Computed values

- B1 Pt2 [P21/c]: r²SCAN unit cell volume 155.5 Å³, number of atoms in the cell 12
- Rb2WO4 [Fddd]: PBE unit cell volume (Z = 8) 1292 Å³
- BC8 germanium: PET-OMat-S (machine-learned potential) unit cell volume 348.8 Å³, number of atoms in the cell 16, volume per atom 21.80 Å³
- CdO [P42/mnm]: PET-OMat-S (machine-learned potential) unit cell volume (Z = 4) 143.0 Å³
- Y5GaSe4 [I4/m]: PBEsol unit cell volume (20 atoms) 469.5 Å³
- Mo2 Sb3 [C2/m]: PBEsol unit cell volume 412.5 Å³, number of atoms in the cell 20
- K2 Mg3 Te4 [Pm]: r2SCAN+rVV10 unit cell volume 614.9 Å³, number of atoms in the cell 18
- Cs1 Lu7 Na2 O12 [C2/m]: r²SCAN unit cell volume 734.4 Å³, number of atoms in the cell 44
- Bi1 O3 Ru1 [Pm-3m]: PBE unit cell volume 63.08 Å³, number of formula units Z 1
- Nb2GaC (niobium gallium carbide) [R3m]: PBEsol unit cell volume (hexagonal axes, Z = 3) 169.7 Å³, volume per atom 14.14 Å³
- Al1 Ga1 N2 [R3m]: RPBE unit cell volume (hexagonal axes) 137.3 Å³, number of formula units Z 3
- B2 RuTi [Pm-3m]: PET-OMAD-S (machine-learned potential) unit cell volume 28.21 Å³, number of atoms in the cell 2
- O8 Sr3 V2 Y1 [P4mm]: r²SCAN unit cell volume (Z = 1) 180.5 Å³
- C2 Cs2 Pt1 [P-3m1]: PBE unit cell volume 150.2 Å³, number of formula units Z 1
- hexagonal cadmium telluride: PBE unit cell volume (4 atoms) 145.1 Å³, volume per atom 36.27 Å³
- Al3 Ge1 Sr2 [Pmm2]: r²SCAN unit cell volume (Z = 1) 161.6 Å³